Electrons in Hf3SnO8 (P2) was studied in r2SCAN + spin-orbit coupling, where its Seebeck coefficient at 300 K (doping 1e+18 per cm³) equals -514 μV/K, its Seebeck coefficient at 300 K (doping 1e+19 per cm³) equals -318 μV/K, its Seebeck coefficient at 300 K (doping 1e+20 per cm³) equals -139 μV/K and its Seebeck coefficient at 300 K (doping 1e+21 per cm³) equals -45 μV/K.
Rh2 Ru7 (P3̄1m, no. 162) was studied in HSE, where its energy of formation equals 0.09 eV per atom.
Within r2SCAN shifted to the HSE06 gap, CaLa2HfO6 (P21/c) is found to have a refractive index at 589 nm (nearly perpendicular to the ab plane) of 1.98, a refractive index at 589 nm (along b) of 2.01 and a refractive index at 589 nm (at 10° from a) of 2.02.
Within DD-RSH-CAM, an Al atom occupying a Sn lattice site in stannic sulfide (SnS₂) (R3̄m, no. 166) (multiplicity 6, Wyckoff letter c, fractional position 0, 0, 0.44) is found to have a transition level above valence band (+1/0) of 0.85 eV, a transition level below conduction band (+1/0) of 1.80 eV, a transition level above valence band (0/-1) of 0.88 eV and a transition level below conduction band (0/-1) of 1.77 eV.